* Rh4ZnB3 (Pmmm): DFT-r2SCAN Rh 4d contribution to N(EF) in states per eV per Rh atom 0.36, Zn 3d contribution to N(EF) in states per eV per Zn atom 0.009, B 2p contribution to N(EF) in states per eV per B atom 0.14
* Ti-Co-Al compound TiCoAl (#62): DFT-r2SCAN Ti 3d contribution to N(EF) in states per eV per Ti atom 0.74, Co 3d contribution to N(EF) in states per eV per Co atom 0.43, Al 3p contribution to N(EF) in states per eV per Al atom 0.25